Pb3ZrTi2O9 (lead zirconium titanium oxide) (space group P4/mmm)
functional: DFT (PBEsol)
unit cell volume: 192.4 Å³
number of atoms in the cell: 15
volume per atom: 12.83 Å³